Calculated properties

alpha-PtO2 (space group P6_3mc), +1% biaxial strain in the (0001) plane; r2SCAN+D3(BJ); energy relative to the unstrained cell 3.178 meV/atom; mean in-plane stress, positive in tension 4.475 GPa
orthorhombic Al3Ni (space group Pmmm), +1.6% biaxial strain in the (001) plane; SCAN (remark: doubtful); energy relative to the unstrained cell 2.326 meV/atom
orthorhombic SnSi3 (space group Pmmn), -1.5% biaxial strain in the (010) plane; OFR2; energy relative to the unstrained cell 6.028 meV/atom; mean in-plane stress, positive in tension -2.591 GPa
rhombohedral AlGa4In2Sb7 (space group R3m), +1.5% biaxial strain in the (11-20) plane; DFT-PBEsol; energy relative to the unstrained cell 3.857 meV/atom; mean in-plane stress, positive in tension 1.411 GPa
hexagonal ZnMgO2 (space group P-6m2), +3% biaxial strain in the (10-10) plane, other dimensions held; rigid-ion Morse (force field); energy relative to the unstrained cell 17.82 meV/atom; mean in-plane stress, positive in tension 8.014 GPa
orthorhombic Zn3Hg2S2Te3 (space group Imm2), -2% uniaxial strain along [100]; Stillinger-Weber (force field); energy relative to the unstrained cell 2.121 meV/atom; uniaxial stress, positive in tension -1.295 GPa
orthorhombic AlFe14Mn (space group Cmmm), +1.5% uniaxial strain along [001]; MACE-MPA-0 (machine-learned potential); energy relative to the unstrained cell 1.893 meV/atom; uniaxial stress, positive in tension 3.463 GPa
tetragonal Al3As2Sb (space group I-4m2), +0.75% biaxial strain in the (110) plane; DFT-PBEsol; energy relative to the unstrained cell 0.824 meV/atom; mean in-plane stress, positive in tension 0.714 GPa